Rb4I3Br (Pm-3m) was studied in PET-OMAD-S (machine-learned potential), where its cell volume (8 atoms) equals 372.6 Å³.

Within PBE, Co3ZnC (Pm-3m) is found to have a cell volume (5 atoms) of 51.95 Å³.

Within PBE, CuAl2 (copper dialuminide) (P-3m1) is found to have a cell volume of 44.17 Å³, a number of formula units Z of 1 and a volume per atom of 14.72 Å³.

GaBP2 (P3m1) was studied in PBEsol, where its cell volume (Z = 2) equals 124.6 Å³ and its volume per atom equals 15.57 Å³.

Within PBEsol, TiMo2B6 (R-3m) is found to have a cell volume (hexagonal axes, 27 atoms) of 230.2 Å³.

Within PBEsol, HfGeSi (Fdd2) is found to have a cell volume (24 atoms) of 397.3 Å³ and a volume per atom of 16.55 Å³.

Within r²SCAN, PuGa (I4/mmm) is found to have a cell volume of 354.8 Å³ and a number of atoms in the cell of 16.

Sr2Pt3Sn (R-3m) was studied in r2SCAN+D3(BJ)-ATM+SOC, where its cell volume (hexagonal axes, 18 atoms) equals 379.5 Å³.